| Formula | Space group | Case | Functional | Result |
|---|---|---|---|---|
| TlU2O6 | Imma | - | r²SCAN+U | conduction-band effective mass 24.00 m0 |
| alpha-Eu2Mo3O12 | - | - | r2SCAN | shear modulus 30.9 GPa; Young's modulus 80.0 GPa; Poisson's ratio (μ) 0.30; crystallographic density Dx 5.50 g/cm^3; B 61.6 GPa; Ranganathan–Ostoja-Starzewski anisotropy index 0.49 |
| rhombohedral Y2C(0001)/columbite-type MgNb2O6(100) interface | - | - | r²SCAN+rVV10 | shortest distance across the interface 2.10 Å; interface dipole Δ 1.60 eV |
| CaAl2Se2S2(113) slab | Cccm | terminated by CaAl2 over S, from the bulk band edges | r2SCAN | surface ionization potential 6.3 eV |
| KAuThTe3 | Cmcm | - | r²SCAN+rVV10 | Th NQCC (absolute value) 677 MHz; max. NQR freq. (Th) 199 MHz |
| TcCoAl | I4mm | - | r2SCAN | shear modulus 94 GPa; Young's modulus 246 GPa |
| RbBeSb | P63/mmc | - | r²SCAN+rVV10 | theoretical minimum direct energy gap 1.17 eV |
| LaCuHf2N4 | Cmcm | Vac_Hf, in equilibrium with the phases into which the crystal would decompose | r²SCAN with HSE06 band edges | defect formation enthalpy with the Fermi energy at midgap 3.62 eV |